formula; space group; case; theory; remark; result; experiment
Zr2V3Al; R-3m; -; DFT-r2SCAN; -; magnetic moment 0.00 Bohr magnetons per atom; -
cubic KTaO₃(100) covered by cubic BaSnO₃(100); -; -; r2SCAN+rVV10; -; "separation work 1.17 J/m²; minimum interfacial distance 2.11 Å; interface dipole 2.43 eV"; -
NiCoV4O12; P1; -; r2SCAN+U; -; magnetic moment 0.28 Bohr magnetons per atom; -
HfGe₂O₆; C2/c, monoclinic; free carriers (electrons); HSE06+SOC; -; "S (300 K, doping 1e+18 cm⁻³) -415 μV/K; S (300 K, doping 1e+19 cm⁻³) -224 μV/K; S (300 K, doping 1e+20 cm⁻³) -76 μV/K"; -
KYGeS₄; P2₁, monoclinic; evaluated at temperature T = 600 K; r2SCAN+rVV10; -; "third-order anharmonic force in classically sampled thermal configurations as a percent of the harmonic force 26; 4ph percentage of the scattering rate of heat-carrying modes 20; tunnelling contribution as a percentage of thermal conductivity 33"; -
SbAsTeSe₂; R3m, rhombohedral; -; r2SCAN shifted to the HSE06 gap+SOC; -; "theoretical absorption edge offset above Eg 0.27 eV; direct-transition absorption onset at α = 10 × 10⁴ cm⁻¹ 1.07 eV; linear absorption coefficient (direct transitions, 589 nm) 73 per μm; ideal solar cell efficiency for a 0.5 μm thick absorber with direct absorption only 6.1 %"; -
MnTi2F9; P-3m1; -; r2SCAN+U; -; "shear modulus μ 32 GPa; Young's modulus 84 GPa"; -
intermetallic Mg₃RhGa₃; C2/m, monoclinic; -; DFT-r2SCAN; -; "reflectivity for light of wavelength 450 nm 64 %; reflectivity for light of wavelength 550 nm 63 %; reflectivity for light of wavelength 633 nm 66 %; reflectivity for light of wavelength 650 nm 67 %"; -
Al₂Ti₂SiO₉; C2/c, monoclinic; -; DD-RSH-CAM; -; theoretical DD-RSH-CAM minimum direct gap minus fundamental gap 0.17 eV; -
ScOs2; P63/mmc; -; phonons alone in r2SCAN, at 300 K; -; electron mean free path λ at room temperature (r2SCAN) 2.0 nm; -
intermetallic BaCaZnCd; F4̄3m, cubic; -; r2SCAN+rVV10; -; average volume per atom 30.8 Å^3/atom; -
palladium nickel selenide (Pd₃NiSe₈); C2/m, monoclinic; two-dimensional crystal, 1 layer thick; rVV10; -; cleavage energy Ecl 0.66 J/m²; -
zinc scandium oxide (Zn₂Sc₂O₅); R3m, rhombohedral; -; DFT-r2SCAN; -; "no 2.040; refractive index for polarisation parallel to the c-axis 1.993"; -
Ce4MnBr5; C2/m; -; r2SCAN+rVV10; -; "b-axis hole effective mass 2.7 mₑ; hole band mass in a direction inclined at 4° to [001] 23 mₑ"; -
Rb₆AuH₂Cl₃; C2/m, monoclinic; -; r2SCAN+SOC; -; r²SCAN bandgap including SOC 3.13 eV; -
Ca₄ZrTi₃Ge₄O₂₀; P1̄, triclinic; -; DFT-r2SCAN; -; "B/G 1.87; longitudinal wave velocity 6.87 km s⁻¹; vt 3.84 km s⁻¹; Debye velocity 4.27 km s⁻¹; Debye temperature 550 K; lower limit of lattice thermal conductivity 1.5 W/(m·K)"; -
Li₂TiTeO₆; Pnn2, orthorhombic; -; r2SCAN+rVV10; -; average volume per atom 10.3 Å^3/atom; -
NiRhPtZn; F-43m; -; DFT-r2SCAN; -; "NN Ni–Pt separation 2.58 Å; NN Ni–Rh separation 2.58 Å; NN Rh–Zn separation 2.58 Å"; -
In₀.₁₈₇₅Al₀.₆₂₅Ga₀.₁₈₇₅N–GaN heterointerface on Al₀.₃₁₂₅Ga₀.₆₈₇₅N(0001); -; -; HSE06+SOC; -; "conduction band offset (GaN relative to In₀.₁₈₇₅Al₀.₆₂₅Ga₀.₁₈₇₅N) -0.153 eV; theoretical bandgap of In₀.₁₈₇₅Al₀.₆₂₅Ga₀.₁₈₇₅N 3.68 eV; theoretical bandgap of GaN 3.27 eV"; -
CaB₂S₄; Cccm, orthorhombic; -; DFT-r2SCAN; -; "root mean square displacement (RMSD) of S along the crystallographic a axis at 298 K 0.078 Å; u_rms(S) along b at 298 K 0.090 Å; S c-axis RMS displacement at 298 K 0.090 Å"; -
intermetallic ScZrCoNi; F4̄3m, cubic; -; DFT-r2SCAN; -; "Sc 3d orbital occupancy per atom 1.9; normalized first moment of the occupied Sc 3d projected density of states about EF -2.28 eV; Zr 4d orbital occupancy per atom 3.3; normalized first moment of the occupied Zr 4d projected density of states about EF -2.41 eV; Co 3d orbital occupancy per atom 7.8; normalized first moment of the occupied Co 3d projected density of states about EF -2.34 eV"; -
nickel zinc phosphide (Ni₂ZnP₂); C2/m, monoclinic; -; DFT-r2SCAN; -; "nickel electric field gradient (Vzz) -0.96 ×10²¹ V/m²; (Vxx − Vyy)/Vzz at the Ni site 0.52; unsigned quadrupole coupling constant (QCC) of Ni 3.74 MHz; highest zero-field quadrupole resonance frequency of the Ni nuclei 1.95 MHz; zinc electric field gradient (Vzz) -8.12 ×10²¹ V/m²; (Vxx − Vyy)/Vzz at the Zn site 0.26"; -
LaPt3Ga4; P4/mmm; -; DFT-r2SCAN; -; "absorption cross section per particle volume (C_abs/V) for a small sphere immersed in water, 400 to 700 nm 24 μm²/μm³; absorption cross section per particle volume (C_abs/V) for a small sphere immersed in water, 700 to 1350 nm 3.7 μm²/μm³"; -
Nd2TeS2; P-3m1; -; GW (G0W0@r2SCAN); 4f levels left out; theoretical energy gap 2.91 eV; -
Ag₂S (silver sulfide); Cmcm, orthorhombic; spin-paired calculation; r2SCAN+rVV10; -; theoretical direct gap Eg^dir 1.43 eV; Ag2S (low-temperature monoclinic, P21/c): band gap 1.0 eV (298 K)
RbK₂AsO₄; I4̄2m, tetragonal; -; r2SCAN shifted to the HSE06 gap; -; "refractive index n (λ → ∞) 1.58; ε_inf 2.50; real refractive index (589 nm) 1.60; double refraction at long wavelengths 0.004; birefringence Δn at 589 nm 0.004; Abbe coefficient 52"; -
MnVO3; P-1; -; r2SCAN+U; -; Curie-Weiss temperature θCW -66 K; Curie-Weiss temperature -430 K (ilmenite type (MnVO3 I), Curie-Weiss fit above 100 K, sample not entirely pure)
Rb3CaPu2S6; C2/m; -; DFT-HSE06; -; theoretical direct gap Eg^dir 0.30 eV; -
monoclinic copper germanium sulfide; Cc, monoclinic; (010)-plane biaxial strain: +0.5%; DFT-r2SCAN; without LO-TO splitting; highest phonon wavenumber at q = 0 (without LO–TO splitting) 395 cm⁻¹; -
Mn3Co4Al; I4/mmm; -; r2SCAN+DMFT at 600 K with a fixed double counting, paramagnetic; -; "energy gap from paramagnetic DMFT 0.0 eV; max. local √⟨m_z²⟩ (DMFT) 3.44 Bohr magnetons; long-time local moment from DMFT 3.20 Bohr magnetons"; -
pyrochlore bismuth platinate; -; -; DFT-r2SCAN; -; "energy above the convex hull 11 meV atom⁻¹; atomisation energy per atom 4.23 eV/atom; ρ 10.79 g/cm3; heat of formation with spin-orbit effects included -0.904 eV/atom"; -
MoI₃ (molybdenum triiodide); P6₃/mcm, hexagonal; -; r2SCAN+U+rVV10; -; "electron DOS effective mass 4.2 mₑ; effective density of states at the conduction band edge at room temperature 2.2e+20 per cm³; energy of the next same-spin conduction band above the lowest conduction band 0.00 eV; hole effective mass 1.3 mₑ; hole density-of-states effective mass 2.0 mₑ; effective density of states in the valence band at room temperature 7.1e+19 per cm³"; -